DFT results

GGA-PBEsol predicts that In₃Tl₂P₃S₃ (space group Pm) has a cell volume V of 295.7 Å³ and a number of atoms in the cell of 11. HSE gives Ca6HfS8 (space group Fm-3m) a unit-cell volume of 1447 Å³ and a number of atoms in the cell of 60. HSE predicts that Mn₄W₂GeSi (space group P4/mmm) has a cell volume (8 atoms) of 97.16 Å³. GGA-PBEsol predicts that FeV₃Sc₄O₁₂ (space group P1̄) (remark: doubtful) has a volume of the unit cell of 193.8 Å³, a number of atoms in the cell of 20 and a volume per atom of 9.690 Å³. PET-OMAD-S (machine-learned potential) gives VTi₂C₂ (space group C2/m) a unit-cell volume of 224.9 Å³ and a number of formula units Z of 4. PET-OMat-S (machine-learned potential) gives MnCdSe₂ (space group Pm) a unit cell volume (Z = 1) of 111.0 Å³ and a volume per atom of 27.76 Å³. PBE+U predicts that FeAgBaF₆ (space group P3̄1c) has a conventional cell volume of 321.3 Å³ and a number of formula units Z of 2. HSE predicts that Cd₃Mg₂Se₂Te₃ (space group Cm) has a cell volume (20 atoms) of 633.3 Å³ and a volume per atom of 31.66 Å³. rSCAN predicts that cubic indium nitride has a volume of the conventional unit cell of 124.8 Å³ and a number of atoms in the cell of 8. r²SCAN gives CsKNa2Te2 (space group P-3m1) a volume of the unit cell (6 atoms) of 226.7 Å³ and a volume per atom of 37.79 Å³. PET-OMAD-S (machine-learned potential) predicts that Cd2SnS3 (space group Immm) has a unit cell volume of 250.8 Å³ and a number of formula units Z of 2. GGA-PBEsol predicts that AgCu4S4 (space group P-3m1) has a cell volume of 147.2 Å³ and a number of atoms in the cell of 9. r2SCAN+rVV10 gives antifluorite Rb2Te (space group Fm-3m) a volume of the conventional unit cell (Z = 4) of 608.8 Å³ and a volume per atom of 50.73 Å³. r2SCAN+rVV10 gives MgGeZn2S4 (space group Pmm2) a unit-cell volume (8 atoms) of 194.8 Å³ and a volume per atom of 24.35 Å³. HISS gives Al₃Co₂Cu (space group I4/mmm) a unit cell volume (Z = 4) of 277.0 Å³. r²SCAN predicts that Ni₄ZrSi₂ (space group P4₂/mnm) has a unit-cell volume of 174.6 Å³ and a number of atoms in the cell of 14.